Calculated properties

[DFT-r2SCAN] LuN (Fm-3m): Raman scattering efficiency of the most intense mode = 0 ×10⁻⁹ per cm per sr, combined scattering efficiency of all Raman-active modes = 0 ×10⁻⁹ per cm per sr, mean optical dielectric constant = 10.80